DFT results

1. MoRh4Pt3 in I4/mmm: r²SCAN (Vxx − Vyy)/Vzz at the Mo site 0.00, EFG tensor eigenvalue Vzz for Rh 1.02 ×10²¹ V/m²